First-principles data

formula; space group; case; functional; result
Y3CrS6; Pnnm; absolute temperature 600 K; DFT-r2SCAN; "ω at 50% κ_ph accumulation 64 cm^-1; ω at 90% κ_ph accumulation 170 cm^-1"
YAgTeS; R-3m; -; r2SCAN+rVV10 and r2SCAN; "Fröhlich polaron constant α of conduction electrons 1.13; conduction-band polaron binding energy 28 meV; electron effective mass including polaronic renormalisation 0.71 m0; dimensionless Fröhlich hole–phonon coupling constant 1.56; polaron binding energy for holes 39 meV; m_pol (holes) 1.4 m0"